First-principles data

We ran r2SCAN on Mg3PBrI2 (space group Pm) and found that its electron effective mass is 0.28 electron masses.

We ran r2SCAN on ScMg3In4 (space group I4/mmm) and found that its states at the Fermi level is 0.42 per eV per atom.

When SrW2O7 (space group P-1, #2) is calculated with r2SCAN, the energy above competing phases is 31 meV/atom and the cohesive energy is 6.39 eV/atom.

When PdPtNi2 (space group P4/mmm, #123) is calculated with EAM (force field), the volume is 12.8 Å³ per atom.

We ran r2SCAN on V3CP (space group Cmcm, #63) and found that its shear modulus is 127 GPa and its Young's modulus is 323 GPa.

When a (110)-oriented surface of TaRu3Si2 (space group P4/mmm, #123) (slab thickness = 8.2 Å) is calculated with r2SCAN, the work function is 4.76 eV.

When Sb6MoO12 (space group R-3, #148) is calculated with HSE06, the theoretical smallest direct gap is 3.136 eV, the shear modulus (Hill average) is 9.74 GPa, the Young's modulus (Hill average) is 23.30 GPa, the elastic constant C11 is 18.02 GPa, the elastic constant C12 is 5.19 GPa and the elastic constant C13 is 3.83 GPa.

When Ta2Ni3Si (space group R-3m) is calculated with r2SCAN, the states at the Fermi level is 0.49 per eV per atom.

We ran r2SCAN on ScV3B8 (space group P6/mmm, #191) and found that its interband ε2 (0.5 eV) is 54, its interband ε2 (0.75 eV) is 55, its interband ε2 (1 eV) is 37, its interband ε2 (1.25 eV) is 35, its interband ε2 (1.5 eV) is 26 and its interband ε2 (2 eV) is 20.

We ran r²SCAN+rVV10 on TlAuS (space group Pmma, #51) and found that its field gradient Vzz (Tl) is 18.8 ×10²¹ V/m², its field gradient's asymmetry (Tl) is 0.18, its field gradient Vzz (S) is -8.99 ×10²¹ V/m², its field gradient's asymmetry (S) is 0.15, its quadrupole coupling size (S) is 15.1 MHz and its highest NQR line (S) is 7.57 MHz.

When ordered W0.6Mo0.4 (space group Fmmm, #69) (uniaxial [001] strain of +0.75%) is calculated with EAM (force field), the energy relative to the unstrained cell is 1.035 meV/atom and the uniaxial stress, positive in tension is 2.794 GPa.

When KZnBi (space group P63/mmc, #194) is calculated with r²SCAN+rVV10, the theoretical band gap with spin-orbit coupling is 0.32 eV.